DFT results

Calculations on Na2RhF5 (space group Cmcm) with r²SCAN yield a Vzz at the Na nucleus of 0.58 ×10²¹ V/m², an asymmetry parameter of the electric field gradient at Na of 0.18, a magnitude of CQ(Na) of 1.46 MHz, a max. NQR freq. (Na) of 0.733 MHz, a Vzz at the Rh nucleus of 10.2 ×10²¹ V/m² and an asymmetry parameter of the electric field gradient at Rh of 0.23. Calculations on Au₃Ca₂CuZn₄ (space group P4̄m2, tetragonal) with r²SCAN yield a Vzz at the Ca nucleus of 1.50 ×10²¹ V/m², an asymmetry parameter of the electric field gradient at Ca of 0.08, a magnitude of CQ(Ca) of 1.48 MHz, a max. NQR freq. (Ca) of 0.317 MHz, a Vzz at the Cu nucleus of 1.48 ×10²¹ V/m² and an asymmetry parameter of the electric field gradient at Cu of 0.00. Calculations on InGaRhS4 (space group Imma) with r²SCAN yield a Vzz at the In nucleus of -3.86 ×10²¹ V/m², an asymmetry parameter of the electric field gradient at In of 0.22, a magnitude of CQ(In) of 72.0 MHz, a max. NQR freq. (In) of 12.0 MHz, a Vzz at the Ga nucleus of 0.53 ×10²¹ V/m² and an asymmetry parameter of the electric field gradient at Ga of 0.53. Calculations on AgCl₆K₂Y (space group P2₁/c, monoclinic) with r2SCAN+rVV10 yield a Vzz at the Y nucleus of 0.68 ×10²¹ V/m² and an asymmetry parameter of the electric field gradient at Y of 0.40. With r²SCAN, we obtain for NbO₆ScYb₂ (space group Fm3̄m, cubic) a Vzz at the Yb nucleus of 0.00 ×10²¹ V/m², a Vzz at the Sc nucleus of 0.00 ×10²¹ V/m², a Vzz at the Nb nucleus of 0.00 ×10²¹ V/m², a Vzz at the O nucleus of -2.48 ×10²¹ V/m², an asymmetry parameter of the electric field gradient at O of 0.00 and a magnitude of CQ(O) of 1.54 MHz. With r²SCAN, we obtain for Pt₈W (space group I4/mmm, tetragonal) a Vzz at the W nucleus of -3.91 ×10²¹ V/m² and an asymmetry parameter of the electric field gradient at W of 0.00. Calculations on CGd₅Si₃ (space group P6₃/mcm, hexagonal) with r²SCAN yield a Vzz at the Si nucleus of 5.69 ×10²¹ V/m², an asymmetry parameter of the electric field gradient at Si of 0.19, a Vzz at the C nucleus of -0.98 ×10²¹ V/m² and an asymmetry parameter of the electric field gradient at C of 0.07. Calculations on As₂MnNi₇Te₂ (space group I4/mmm, tetragonal) with r²SCAN yield a Vzz at the Mn nucleus of -0.53 ×10²¹ V/m², an asymmetry parameter of the electric field gradient at Mn of 0.00, a magnitude of CQ(Mn) of 4.23 MHz, a max. NQR freq. (Mn) of 1.27 MHz, a Vzz at the As nucleus of -5.73 ×10²¹ V/m² and an asymmetry parameter of the electric field gradient at As of 0.00. Calculations on AgMo2SbO8 (space group I-4) with r²SCAN yield a Vzz at the Ag nucleus of -1.64 ×10²¹ V/m², an asymmetry parameter of the electric field gradient at Ag of 0.00, a Vzz at the Sb nucleus of 0.158 ×10²¹ V/m², an asymmetry parameter of the electric field gradient at Sb of 0.00, a magnitude of CQ(Sb) of 2.08 MHz and a max. NQR freq. (Sb) of 0.624 MHz. With r²SCAN, we obtain for B₂K₂O₁₀Se₃ (space group Pnma, orthorhombic) a Vzz at the K nucleus of -1.36 ×10²¹ V/m², an asymmetry parameter of the electric field gradient at K of 0.78, a magnitude of CQ(K) of 1.99 MHz, a max. NQR freq. (K) of 1.09 MHz, a Vzz at the B nucleus of -0.54 ×10²¹ V/m² and an asymmetry parameter of the electric field gradient at B of 0.19. With r²SCAN, we obtain for BiInO₆Ta (space group P4₂nm, tetragonal) a Vzz at the Bi nucleus of -11.7 ×10²¹ V/m², an asymmetry parameter of the electric field gradient at Bi of 0.93, a magnitude of CQ(Bi) of 119 MHz, a max. NQR freq. (Bi) of 18.4 MHz, a Vzz at the In nucleus of 7.25 ×10²¹ V/m² and an asymmetry parameter of the electric field gradient at In of 0.09. With r²SCAN, we obtain for HfPt₄Ta (space group C2/m, monoclinic) a Vzz at the Hf nucleus of -2.45 ×10²¹ V/m², an asymmetry parameter of the electric field gradient at Hf of 0.08, a magnitude of CQ(Hf) of 199 MHz, a max. NQR freq. (Hf) of 42.7 MHz and a Vzz at the Ta nucleus of 2.39 ×10²¹ V/m². Calculations on In₂Pd (space group Fddd, orthorhombic) with r²SCAN yield a Vzz at the Pd nucleus of -5.49 ×10²¹ V/m², an asymmetry parameter of the electric field gradient at Pd of 0.06, a magnitude of CQ(Pd) of 87.6 MHz and a max. NQR freq. (Pd) of 26.3 MHz. Calculations on CrIr₂Ni₂ (space group Immm, orthorhombic) with r²SCAN yield a Vzz at the Cr nucleus of -2.55 ×10²¹ V/m², a magnitude of CQ(Cr) of 9.23 MHz, a max. NQR freq. (Cr) of 4.70 MHz, a Vzz at the Ni nucleus of 2.37 ×10²¹ V/m² and an asymmetry parameter of the electric field gradient at Ni of 0.23. Calculations on Pd₆SnY₂ (space group P3̄m1, trigonal) with r²SCAN yield a Vzz at the Y nucleus of 1.82 ×10²¹ V/m², an asymmetry parameter of the electric field gradient at Y of 0.00, a Vzz at the Pd nucleus of -7.92 ×10²¹ V/m², an asymmetry parameter of the electric field gradient at Pd of 0.39, a magnitude of CQ(Pd) of 126 MHz and a max. NQR freq. (Pd) of 36.8 MHz. Calculations on F₆Hg₃S₂V (space group C2/m, monoclinic) with r2SCAN+U+rVV10 yield a Vzz at the V nucleus of 7.44 ×10²¹ V/m², an asymmetry parameter of the electric field gradient at V of 0.04, a magnitude of CQ(V) of 9.36 MHz, a max. NQR freq. (V) of 2.01 MHz, a Vzz at the S nucleus of -7.36 ×10²¹ V/m² and an asymmetry parameter of the electric field gradient at S of 0.13. With r2SCAN+rVV10, we obtain for AgPaS₄Tl₂ (space group P2/m, monoclinic) a Vzz at the Ag nucleus of -1.49 ×10²¹ V/m² and an asymmetry parameter of the electric field gradient at Ag of 0.72. With r2SCAN+U, we obtain for ClCsFe₃K₂O₁₄P₄ (space group P1̄, triclinic) a Vzz at the Cs nucleus of 8.60 ×10²¹ V/m², an asymmetry parameter of the electric field gradient at Cs of 0.49, a magnitude of CQ(Cs) of 0.713 MHz, a max. NQR freq. (Cs) of 0.149 MHz, a Vzz at the K nucleus of 1.67 ×10²¹ V/m² and an asymmetry parameter of the electric field gradient at K of 0.88. Calculations on AsBa₂PPb (space group P2₁/m, monoclinic) with r2SCAN+rVV10 yield a Vzz at the Pb nucleus of -33.5 ×10²¹ V/m², an asymmetry parameter of the electric field gradient at Pb of 0.14, a Vzz at the As nucleus of -12.2 ×10²¹ V/m², an asymmetry parameter of the electric field gradient at As of 0.33, a magnitude of CQ(As) of 91.7 MHz and a max. NQR freq. (As) of 46.7 MHz. With r2SCAN+rVV10, we obtain for CSe₂Te₃Y₆ (space group C2/m, monoclinic) a Vzz at the C nucleus of 0.14 ×10²¹ V/m², an asymmetry parameter of the electric field gradient at C of 0.12, a Vzz at the Se nucleus of -2.96 ×10²¹ V/m² and an asymmetry parameter of the electric field gradient at Se of 0.08. With r²SCAN, we obtain for Cs3Al2F9 (space group P63/mmc) a Vzz at the Al nucleus of 0.88 ×10²¹ V/m², an asymmetry parameter of the electric field gradient at Al of 0.00, a magnitude of CQ(Al) of 3.10 MHz and a max. NQR freq. (Al) of 0.931 MHz. With r²SCAN, we obtain for Sc4Mg3Zn (space group P4/mmm) a Vzz at the Zn nucleus of -0.72 ×10²¹ V/m², an asymmetry parameter of the electric field gradient at Zn of 0.00, a magnitude of CQ(Zn) of 2.13 MHz and a max. NQR freq. (Zn) of 0.639 MHz. With r²SCAN, we obtain for Ca5Si2O8(SO4) (space group Pnma) a Vzz at the Si nucleus of 1.56 ×10²¹ V/m², an asymmetry parameter of the electric field gradient at Si of 0.52, a Vzz at the S nucleus of -0.75 ×10²¹ V/m², an asymmetry parameter of the electric field gradient at S of 0.72, a magnitude of CQ(S) of 1.26 MHz and a max. NQR freq. (S) of 0.680 MHz. With r²SCAN, we obtain for Ga₂La₂Y (space group C2/m, monoclinic) a Vzz at the Y nucleus of -1.82 ×10²¹ V/m² and an asymmetry parameter of the electric field gradient at Y of 0.63.